Simulation summary

Formula; Symmetry; Functional; Result
Cu3 K3 Se8 Ta2; C2/c; r2SCAN+rVV10; "mean Bader basin volume (K) 22.4 Å³; mean Bader basin volume (Cu) 14.8 Å³; mean Bader basin volume (Ta) 15.3 Å³; mean Bader basin volume (Se) 35.9 Å³"
Au1 Bi1 Pd1 Rh1; F-43m; r²SCAN; "mean Bader basin volume (Rh) 16.8 Å³; mean Bader basin volume (Pd) 16.3 Å³; mean Bader basin volume (Au) 18.8 Å³; mean Bader basin volume (Bi) 19.0 Å³"
Ag2 Ca1 Te2; P-3m1; r2SCAN+rVV10; "mean Bader basin volume (Ag) 22.2 Å³; mean Bader basin volume (Ca) 14.7 Å³; mean Bader basin volume (Te) 38.1 Å³"
Ga1 Sn1 Ti4; C2/m; r²SCAN; "mean Bader basin volume (Ti) 14.1 Å³; mean Bader basin volume (Ga) 21.0 Å³; mean Bader basin volume (Sn) 25.7 Å³"
monoclinic scandium oxyfluoride; -; r²SCAN; "mean Bader basin volume (Sc) 8.3 Å³; mean Bader basin volume (O) 12.9 Å³; mean Bader basin volume (F) 13.1 Å³"
Ce1 Ge3 Ir1; I4mm; r²SCAN; "mean Bader basin volume (Ce) 20.9 Å³; mean Bader basin volume (Ir) 23.2 Å³; mean Bader basin volume (Ge) 18.1 Å³"
Ag2 Au1 Mn1; I-4m2; r²SCAN; "mean Bader basin volume (Mn) 12.2 Å³; mean Bader basin volume (Ag) 17.2 Å³; mean Bader basin volume (Au) 21.2 Å³"
Ag3Zn2Al; P4/mmm; r²SCAN; "mean Bader basin volume (Ag) 19.1 Å³; mean Bader basin volume (Zn) 13.1 Å³; mean Bader basin volume (Al) 10.4 Å³"
Br2 I1 K7 O2; I4/mmm; r2SCAN+rVV10; "mean Bader basin volume (K) 22.1 Å³; mean Bader basin volume (O) 20.7 Å³; mean Bader basin volume (I) 55.5 Å³; mean Bader basin volume (Br) 50.2 Å³"
Ga1 Ni2 Te3; P-3m1; r2SCAN+rVV10; "mean Bader basin volume (Ni) 13.3 Å³; mean Bader basin volume (Ga) 19.5 Å³; mean Bader basin volume (Te) 27.8 Å³"
Ag2 Mn2 S6 Ta1; C2/m; r²SCAN; "mean Bader basin volume (Ag) 18.1 Å³; mean Bader basin volume (Mn) 10.3 Å³; mean Bader basin volume (Ta) 12.0 Å³; mean Bader basin volume (S) 23.6 Å³"
SrIn3Ga2; Immm; r²SCAN; "mean Bader basin volume (Sr) 19.7 Å³; mean Bader basin volume (In) 28.1 Å³; mean Bader basin volume (Ga) 24.1 Å³"